When Pd<sub>2</sub>ZrIn [P6<sub>3</sub>/mmc, no. 194] is calculated with r2SCAN, the energy above the convex hull is 56 meV/atom, the E<sub>coh</sub> is 4.77 eV/atom, the total density of states (TDOS) at E<sub>F</sub> is 0.61 per eV per atom, the Sommerfeld constant without mass enhancement is 5.72 mJ/(mol K²) and the crystallographic density D<sub>x</sub> is 9.36 g/cm3. We ran r2SCAN on Sc<sub>4</sub>Ru<sub>2</sub>In<sub>5</sub> [P2/m, no. 10] and found that its energy above the convex hull is 32 meV/atom, its E<sub>coh</sub> is 4.20 eV/atom, its total density of states (TDOS) at E<sub>F</sub> is 0.62 per eV per atom, its Sommerfeld constant without mass enhancement is 15.9 mJ/(mol K²) and its crystallographic density D<sub>x</sub> is 6.83 g/cm3. When CuMnSe<sub>2</sub> [P1, no. 1] is calculated with r2SCAN, the energy above the convex hull is 64 meV/atom, the E<sub>coh</sub> is 3.56 eV/atom, the total density of states (TDOS) at E<sub>F</sub> is 0.33 per eV per atom, the Sommerfeld constant without mass enhancement is 3.08 mJ/(mol K²) and the crystallographic density D<sub>x</sub> is 5.68 g/cm3. We ran r2SCAN+rVV10 on Ag<sub>2</sub>AsSe<sub>2</sub>S [Cmc2<sub>1</sub>, no. 36] and found that its energy above the convex hull is 94 meV/atom, its E<sub>coh</sub> is 3.03 eV/atom, its total density of states (TDOS) at E<sub>F</sub> is 0.27 per eV per atom, its Sommerfeld constant without mass enhancement is 3.90 mJ/(mol K²) and its crystallographic density D<sub>x</sub> is 5.47 g/cm3.